At the r2SCAN+U level, MgNi2O4 (I41/amd) shows a D_calc of 4.90 g/cm^3 and an energy above the lowest-energy combination of other phases of 37 meV atom⁻¹.
According to CHGNet 0.3.0 (machine-learned potential), Zn2Cd4SeTe5 (P3m1, #156) (+1.5% biaxial strain in the (0001) plane) has a cell volume per atom of 33.1 A^3/atom.
According to r2SCAN+rVV10 shifted to the HSE06 gap, the thallium technetium bromide Tl2TcBr6 (Fm-3m, #225) has a static index of refraction (electronic only) of 2.32, an optical permittivity ε_opt of 5.40, an index of refraction at 589 nm of 2.53, a photon energy hν at the 1 per micron onset of direct absorption of 2.74 eV, a calculated E_onset − E_g of 0.30 eV and a photon energy hν at the 10 per micron onset of direct absorption of 2.83 eV.
At the r2SCAN+rVV10 with HSE06 band edges level, an orthorhombic BaSiO3(001)/cubic GaP(100) stack shows a valence band offset ΔE_v (positive if lower in GaP) of -3.22 eV and a conduction band offset ΔE_c (positive if lower in GaP) of 1.03 eV.
According to r2SCAN+rVV10, FeSb2Se4 (C2/m) has a vibrational Helmholtz free energy at 50 K of 21 meV atom⁻¹, a vibrational Helmholtz free energy at 100 K of 15 meV atom⁻¹, a vibrational Helmholtz free energy at 200 K of -11 meV atom⁻¹, a vibrational Helmholtz free energy at 298 K of -49 meV atom⁻¹, a vibrational Helmholtz free energy at 600 K of -209 meV atom⁻¹ and a vibrational Helmholtz free energy at 1000 K of -481 meV atom⁻¹.
According to r²SCAN, intermetallic ScHf5 (Cm, #8) has a bulk resistivity times mean free path along the axis where the product is largest of 20.6 ×10⁻¹⁶ Ω m².
At the r2SCAN+rVV10 level, the zinc indium chloride ZnInCl3 (Cc, #9) shows a m_e* of 1.60 m_0.
According to r²SCAN, the copper scandium tin selenide CuScSnSe3 (P21/m, #11) has an average Bader charge of Cu of 0.32 e, an average Bader charge of Sc of 1.78 e, an average Bader charge of Sn of 0.99 e and an average Bader charge of Se of -1.03 e.